With r2SCAN+U, we obtain for a neutral missing O atom (VO) in MgNi₂O₄ in I4₁/a (O-rich) a ΔM_net of 2 Bohr magnetons.
Calculations on a neutral missing Mg atom (VMg) in Mg₃Ta₂O₈ in Cmce (site 8e at 0.25 0.13 0.25, Mg-rich) with r²SCAN yield a ΔM_net of 0.0 Bohr magnetons.
With r²SCAN, we obtain for a neutral Hf vacancy in Ba4HfO6 in R-3c (Hf-rich) a ΔM_net of 0.0 Bohr magnetons.
Calculations on a neutral missing Si atom (VSi) in ScSiSe₃ in R3̄ (Si-rich) with r2SCAN+rVV10 yield a ΔM_net of 0.0 Bohr magnetons.
With r²SCAN, we obtain for a neutral Zn vacancy in MgZnS2 in P-4m2 (Zn-rich) a ΔM_net of 0.0 Bohr magnetons.
With r²SCAN, we obtain for a neutral missing Pb atom (VPb) in PbTi₃O₇ in P2₁/m (Pb-rich) a ΔM_net of 0.0 Bohr magnetons.
With r²SCAN, we obtain for a neutral missing Si atom (VSi) in SrTiSi₂O₇ in Cmcm (Si-rich) a ΔM_net of 0.0 Bohr magnetons.
Calculations on a neutral Sr vacancy in Sr3InCrO6 in R-3c (Sr-rich) with r2SCAN+U yield a ΔM_net of 0.0 Bohr magnetons.
Calculations on a neutral missing Ba atom (VBa) in BaSrFe₄O₈ in P3̄1m (Ba-rich) with r2SCAN+U yield a ΔM_net of 0.0 Bohr magnetons.
Calculations on a neutral missing Mg atom (VMg) in geikielite (MgTiO₃) (Mg-rich) with r²SCAN yield a ΔM_net of 0.0 Bohr magnetons.
With r2SCAN+U, we obtain for a neutral K vacancy in KCr(SO4)2 in P-3 (K-rich) a ΔM_net of -1 Bohr magnetons.
Calculations on a neutral F vacancy in MnCrF5 in C2/c (site 8f at 0.02 0.3 0.97, F-rich) with r2SCAN+U yield a ΔM_net of 1 Bohr magnetons.